DFT results

[PBE] PtZnGa (space group F4̄3m, #216): magnetic moment per formula unit = 0.00 μB
[BLYP] Fe₂MnSi (space group Fm3̄m, #225) (remark: in its own antiferromagnetic order): magnetic moment per formula unit = 0.00 μB